First-principles data

1. RuGaF6 in R-3: r²SCAN total spin moment 1.00 μB/formula unit